Simulation summary

crystal	symmetry	case	observed	functional	remark	result
Ba2Cu2As3	Cmcm	-	-	r²SCAN+rVV10	-	enthalpy of formation -0.76 eV per atom
HgPtCl6	C2/m	-3% uniaxial strain along [001]	-	r²SCAN+D3(BJ)	without LO-TO splitting	highest-frequency Γ mode without LO–TO splitting 340 cm^-1
Ba-Ag-Zn compound Ba5AgZn4	No. 123	-	-	r²SCAN	metallic, and in good metals electrons carry most of the heat	bulk-to-shear modulus ratio 1.56; longitudinal speed of sound 2.88 km s⁻¹; transverse sound velocity 1.69 km s⁻¹; Debye sound velocity v_D 1.88 km s⁻¹; θ_D 172 K; minimum lattice thermal conductivity κ_min 0.33 W/(m K)
AuCu2In	Pmmm	on the lattice of AuAg2In	-	LDA	-	electronic DOS in a window of about ±0.2 eV centered on the Fermi energy 0.325 states/eV per atom; mean magnitude of the group velocity on the Fermi surface 10.86 10⁵ m/s
GaKGeO4	No. 159	-	-	r²SCAN	-	Ge 4s orbital occupancy per atom 0.5; occupied Ge 4s band center relative to the valence band maximum -6.69 eV; Ge 4p orbital occupancy per atom 1.0; occupied Ge 4p band center relative to the valence band maximum -3.42 eV; O 2p orbital occupancy per atom 5.0; occupied O 2p band center relative to the valence band maximum -1.71 eV
yttrium cobalt germanide YCo2Ge2	No. 139	(100) facet, 3.9 Å thick film	-	PET-OMat-S (machine-learned potential)	-	specific surface energy 1.48 J/m2
molybdenum nickel germanide MoNiGe	No. 62	-	-	r²SCAN	-	ε_1 at 633 nm 4.1; imaginary part of the dielectric function at 633 nm 26
Eu3WO6(BO3)	P63	-	-	r²SCAN	-	Eu 5d orbital occupancy per atom 1.1; occupied Eu 5d band center relative to the valence band maximum -3.21 eV; Eu 4f orbital occupancy per atom 6.2; occupied Eu 4f band center relative to the valence band maximum -0.95 eV; W 5d orbital occupancy per atom 3.0; occupied W 5d band center relative to the valence band maximum -4.72 eV
BaCa2Pd	Cmcm	-	-	r²SCAN	-	G 10.0 GPa; Young's modulus E 25.9 GPa; lateral contraction ratio ν 0.29; density ρ 3.71 g/cm^3; hydrostatic bulk modulus 19.5 GPa; universal anisotropic index 0.62
Ni-Cu compound NiCu3	No. 47	-	-	GGA-PBEsol	-	electronic DOS in a window of about ±0.2 eV centered on the Fermi energy 0.515 states/eV per atom; mean magnitude of the group velocity on the Fermi surface 4.798 10⁵ m/s; arithmetic mean of the Voigt and Reuss shear moduli 65.05 GPa; Young's modulus (Voigt–Reuss–Hill average) 174.3 GPa; ν (Hill average) 0.340; longitudinal wave speed c_L in a polycrystal 5.351 km s⁻¹
rocksalt ZnO	No. 225	-	density = 6.91 g/cm³ (rock salt); ZnO (P63mc): cohesive energy = 173.8 kcal/mol	r²SCAN	-	density ρ 6.96 g/cm^3; cohesive energy (E_coh) 3.69 eV per atom
Ca-Pt-Al compound Ca2Pt3Al	No. 166	-	-	r²SCAN	-	imaginary part of the interband dielectric function at 3 eV 8.2; imaginary part of the interband dielectric function at 5 eV 4.7
cadmium hafnium fluoride CdHfF6	No. 225	at p = 16 GPa	-	HISS	-	calculated band-gap energy 8.89 eV
BaLu2S4	Pnma	-	-	r²SCAN	-	average self-force constant of Ba 80 N/m; average self-force constant of Lu 135 N/m; average self-force constant of S 105 N/m
magnesium cadmium zinc telluride MgCd2Zn3Te6	No. 156	-	-	PBEsol+D3(BJ)	-	m_e* 0.09 m_e
beryllium oxide BeO	No. 216	-	BeO (P63mc): band gap = 10.6 eV	LDA	-	calculated band-gap energy 6.71 eV
Mg-Pd-Al compound MgPd2Al9	No. 141	-	-	r²SCAN	-	imaginary part of the interband dielectric function at 3 eV 15; imaginary part of the interband dielectric function at 5 eV 4.9
silver titanium selenide AgTi4Se8	No. 166	-	-	r²SCAN	-	avg. Bader charge (Ag) 0.49 e; avg. Bader charge (Ti) 1.70 e; avg. Bader charge (Se) -0.91 e
Tl3MnBr6	P-1	-	-	HSE06	-	calculated band-gap energy 0.49 eV
Y-Ni-Pt compound YNi2Pt3	No. 191	-	-	r²SCAN	-	ε_1 at 633 nm -9.8; imaginary part of the dielectric function at 633 nm 20
lanthanum nickel palladium germanide La2NiPd3Ge4	No. 115	-	-	r²SCAN	-	avg. Bader charge (La) 1.61 e; avg. Bader charge (Ni) -0.28 e; avg. Bader charge (Pd) -0.80 e; avg. Bader charge (Ge) -0.13 e
N7H5	No. 14	-	N7H5 (solid): density = 1.583 g/cm³	r²SCAN+rVV10	-	E_above_hull 283 meV/atom; cohesive energy (E_coh) 3.71 eV per atom; density ρ 1.70 g/cm^3
RuSbTe	No. 31	-	-	r²SCAN	-	Te 5s orbital occupancy per atom 1.7; occupied Te 5s band centre relative to E_F -11.94 eV; Te 5p orbital occupancy per atom 4.0; occupied Te 5p band centre relative to E_F -3.78 eV
Y-Pd-Al compound Y3Pd4Al2	No. 12	-	-	r²SCAN	-	N(E_F) 0.54 per eV per atom
La-Pt-Pd compound La2PtPd	-	(11-20) film, around 8 Å thick, {110} surface in the parent cubic setting, substitutional Gd on the outermost La sites	-	GGA-PBEsol	-	spin polarisation in the vicinity of the Fermi level -55.34 %; maximum site-projected spin moment 6.953 μB
Na4Ni5(PO4)2(P2O7)2	P21/c	-	-	r²SCAN+U	-	DOS effective mass m_d* of the conduction band 14 m_e; effective density of states for electrons at T = 300 K 1.4e+21 per cm³; splitting between the lowest CB and the next like-spin CB 0.00 eV; ΔE from CBM to opposite-spin CBM 0.00 eV; m_h* 6.6 m_e; hole density-of-states effective mass 3.7 m_e
cassiterite (SnO2)	-	magnesium incorporated on the tin sublattice (MgSn)	-	HSE06	the host may rearrange around Mg_Sn(+1); another spin is within 0.1 eV	spin magnetic moment in the +1 charge state 3 μB
MoWTe2S2	No. 187	-	-	r²SCAN+rVV10	-	bulk-to-shear modulus ratio 1.44; longitudinal speed of sound 3.55 km s⁻¹; transverse sound velocity 2.13 km s⁻¹; Debye sound velocity v_D 2.36 km s⁻¹; θ_D 252 K; minimum lattice thermal conductivity κ_min 0.56 W/(m K)
AgBiCuF6	C2/c	-	-	HSE06	-	calculated E_g^dir 3.43 eV; calculated band gap including spin-orbit coupling 3.36 eV
strontium calcium tin sulfide SrCaSn2S4	No. 10	-	-	GGA-PBEsol	doubtful	static ε_r 47.0
MnScO3	P63cm	at 300 K	-	r²SCAN+U	-	cubic-to-harmonic force ratio in percent at classical thermal displacements 15; percentage of the inverse lifetime of heat-carrying phonons due to four-phonon collisions 3; Wigner coherence term as a percentage of total κ_L 9
C12H9CdCl2N3	No. 2	-	-	r²SCAN+rVV10	-	mean Bader atomic volume of cadmium 17.0 Å3; mean Bader atomic volume of carbon 9.8 Å3; mean Bader atomic volume of nitrogen 13.4 Å3; mean Bader atomic volume of hydrogen 5.8 Å3; mean Bader atomic volume of chlorine 32.4 Å3